Simulation summary

r2SCAN meta-GGA run on zinc-blende BeSe, at 300 kelvin finished: median free path (heat carriers) = 120 nm, median speed (heat carriers) = 3.1 km/s, median lifetime (heat carriers) = 37 ps
r2SCAN meta-GGA run on SrAgSeF in P4/nmm, at 300 kelvin finished: median free path (heat carriers) = 2.5 nm, median speed (heat carriers) = 1.7 km/s, median lifetime (heat carriers) = 1.5 ps
r²SCAN+U run on Rb3Sr2UO6 in C2/m, at 300 K finished: median free path (heat carriers) = 17 nm, median speed (heat carriers) = 2.2 km/s, median lifetime (heat carriers) = 8.4 ps
r2SCAN meta-GGA run on AgPt2Se3 in P-3m1, at 300 kelvin finished: median free path (heat carriers) = 17 nm, median speed (heat carriers) = 1.5 km/s, median lifetime (heat carriers) = 11 ps
r2SCAN meta-GGA run on SrZrGe2O7 in C2, at 600 kelvin finished: median free path (heat carriers) = 2.1 nm, median speed (heat carriers) = 2.6 km/s, median lifetime (heat carriers) = 0.86 ps
r²SCAN+U run on La2CoAlO6 in R-3, at 600 kelvin finished: median free path (heat carriers) = 1.3 nm, median speed (heat carriers) = 2.7 km/s, median lifetime (heat carriers) = 0.48 ps
r²SCAN+U+rVV10 run on MoCl3 in P-31c, at 600 K finished: median free path (heat carriers) = 9.8 nm, median speed (heat carriers) = 2.0 km/s, median lifetime (heat carriers) = 4.2 ps
r²SCAN+rVV10 run on LaAgTe2 in P21/c, at 300 kelvin finished: median free path (heat carriers) = 29 nm, median speed (heat carriers) = 1.5 km/s, median lifetime (heat carriers) = 16 ps